Simulation summary

| formula | space group | method | result |
|---|---|---|---|
| SrMn2O4 | Pbcm, orthorhombic | r2SCAN+U | field gradient Vzz (Sr) 2.15 ×10²¹ V/m²; field gradient's asymmetry (Sr) 0.77; quadrupole coupling size (Sr) 15.8 MHz; highest NQR line (Sr) 2.51 MHz; field gradient Vzz (Mn) 5.82 ×10²¹ V/m²; field gradient's asymmetry (Mn) 0.37 |
| FrCr(CO3)2 | R-3 | r2SCAN+U | field gradient Vzz (Fr) -50.7 ×10²¹ V/m²; field gradient's asymmetry (Fr) 0.00; field gradient Vzz (Cr) 0.50 ×10²¹ V/m²; field gradient's asymmetry (Cr) 0.00; quadrupole coupling size (Cr) 1.81 MHz; highest NQR line (Cr) 0.906 MHz |
| SrPF | Cmcm, orthorhombic | r2SCAN | field gradient Vzz (F) 0.87 ×10²¹ V/m²; field gradient's asymmetry (F) 0.11 |
| TlLaI | R-3m, rhombohedral | r2SCAN+rVV10 | field gradient Vzz (Tl) -2.43 ×10²¹ V/m²; field gradient's asymmetry (Tl) 0.00; field gradient Vzz (La) 2.26 ×10²¹ V/m²; field gradient's asymmetry (La) 0.00; quadrupole coupling size (La) 11.3 MHz; highest NQR line (La) 2.42 MHz |
| Zn2(TeO3)F2 | Pnma | r2SCAN | field gradient Vzz (F) -5.49 ×10²¹ V/m²; field gradient's asymmetry (F) 0.50 |
| K2BeSnSe4 | I-4, tetragonal | r2SCAN+rVV10 | field gradient Vzz (Be) 0.31 ×10²¹ V/m²; field gradient's asymmetry (Be) 0.00; quadrupole coupling size (Be) 0.395 MHz; highest NQR line (Be) 0.198 MHz; field gradient Vzz (Sn) 6.04 ×10²¹ V/m²; field gradient's asymmetry (Sn) 0.00 |
| AgCuPSe4 | I-4, tetragonal | r2SCAN+rVV10 | field gradient Vzz (Ag) 2.54 ×10²¹ V/m²; field gradient's asymmetry (Ag) 0.00; field gradient Vzz (Cu) -1.32 ×10²¹ V/m²; field gradient's asymmetry (Cu) 0.00; quadrupole coupling size (Cu) 7.03 MHz; highest NQR line (Cu) 3.52 MHz |
| MgNi6Sb | Pmm2 | r2SCAN | field gradient Vzz (Mg) -0.28 ×10²¹ V/m²; field gradient's asymmetry (Mg) 0.14; quadrupole coupling size (Mg) 1.37 MHz; highest NQR line (Mg) 0.408 MHz; field gradient Vzz (Sb) -2.23 ×10²¹ V/m²; field gradient's asymmetry (Sb) 0.94 |